First-principles data

Calculations on a film of monoclinic Cu₆Sn₅(110) on face-centered cubic aluminum(111), fit 3 with r2SCAN+rVV10 yield a work of separation of 1.67 J/m², a shortest distance across of 2.39 Å and a contact potential of 0.242 eV. With DFT (r2SCAN), we obtain for MgRuRhGe [F4̄3m, no. 216] a reflectance (450 nm) of 48 %, a reflectance (550 nm) of 47 %, a reflectance (633 nm) of 44 % and a reflectance (650 nm) of 43 %.